First-principles data

Within r²SCAN, Zr2TiBi [Cmcm] (remark: doubtful: it relaxed to a cell whose proportions differ from the given one's by over 8%) is found to have a formation energy of -0.1 eV atom⁻¹.

Within LDA, K2Ag2TiS4 [P1] is found to have a formation energy of -1.0 eV atom⁻¹.

Within r²SCAN, Sr2La3Nb3O14 [C2] is found to have a formation energy of -3.4 eV atom⁻¹.

Within r2SCAN+rVV10, In2Si2O7 [C2/m] is found to have a formation energy of -2.6 eV atom⁻¹.

Within r²SCAN, GeN [Cmc2_1] is found to have a formation energy of 0.0 eV atom⁻¹.

Within r²SCAN, ZrNbB4 [P6/mmm] is found to have a formation energy of -0.9 eV atom⁻¹.

Zr2CuGe2 [C2/m] was studied in r²SCAN, where its formation energy equals -0.7 eV atom⁻¹.

CrFePd14 [P4/mmm] was studied in r²SCAN, where its formation energy equals -0.1 eV atom⁻¹.

LiNiInF6 [P4_2nm] was studied in r2SCAN+U, where its formation energy equals -2.7 eV atom⁻¹.

Within r²SCAN, SrAl3B [P4mm] is found to have a formation energy of -0.3 eV atom⁻¹.

Mn2NbV3(PO4)6 [P1] was studied in r2SCAN+U, where its formation energy equals -2.6 eV atom⁻¹.

Within LDA, SnPbSi [P-3m1] is found to have a formation energy of 0.4 eV atom⁻¹.

In experiments on ScB2 (P6/mmm), the formation enthalpy is -307 kJ/mol (AlB2 type, solution calorimetry). Within r2SCAN0, AlB2-type ScB2 [P6/mmm] is found to have a formation energy of -0.9 eV atom⁻¹.

Ti6Ga2As [P-62m] was studied in r²SCAN, where its formation energy equals -0.6 eV atom⁻¹.

NaBC [P6_3/mmc] was studied in LDA (remark: doubtful: it includes the strain energy of another functional's geometry), where its formation energy equals -0.1 eV atom⁻¹.

Within PET-OMat-S (machine-learned potential), Cd2ZnHgS4 [Pc] (2/2 SL) is found to have a formation energy of -0.5 eV atom⁻¹.

L12 Pd3Sn was studied in LAK, where its formation energy equals -0.4 eV atom⁻¹.

MgPd2Zn5 [Pbam] was studied in r²SCAN, where its formation energy equals -0.4 eV atom⁻¹.

Sc3Pd4Ge4 [Immm] was studied in r²SCAN, where its formation energy equals -0.9 eV atom⁻¹.

barium copper sulfur fluoride (BaCuSF) [P4/nmm] was studied in revTPSS, where its formation energy equals -2.0 eV atom⁻¹.

V6Mo3MnCr2 [Cmmm] was studied in r²SCAN, where its formation energy equals 0.0 eV atom⁻¹.

In the lab, CuCN (phase not stated) shows a formation enthalpy of 96.2 kJ/mol, or 0.332 eV/atom (298 K). copper(I) cyanide (CuCN) [P6mm] was studied in RPA@r2SCAN, where its formation energy equals 0.3 eV atom⁻¹.

Nb3O7F [Pnma] was studied in r²SCAN, where its formation energy equals -2.9 eV atom⁻¹.

Within r²SCAN, La(CN2)F [Cmcm] is found to have a formation energy of -1.9 eV atom⁻¹.

LiNb2B6 [P6/mmm] was studied in r²SCAN, where its formation energy equals -0.6 eV atom⁻¹.

HfPtAg [I4mm] was studied in OFR2, where its formation energy equals -0.7 eV atom⁻¹.

Mg2AuN [R-3m] was studied in LDA (remark: doubtful: it includes the strain energy of another functional's geometry), where its formation energy equals -0.7 eV atom⁻¹.

Within BEEF-vdW, TaNbGe [Pnma] (remark: doubtful: it includes the strain energy of another functional's geometry) is found to have a formation energy of -0.4 eV atom⁻¹.

Within r²SCAN, BaCa4Mg [Pmma] is found to have a formation energy of 0.0 eV atom⁻¹.

Within r²SCAN, WGe2 [I4/mmm] is found to have a formation energy of 0.1 eV atom⁻¹.

Within r²SCAN, ZrTiCS [P6_3mc] is found to have a formation energy of -1.5 eV atom⁻¹.

Ba11As4Se5 [Cc] was studied in r²SCAN, where its formation energy equals -1.8 eV atom⁻¹.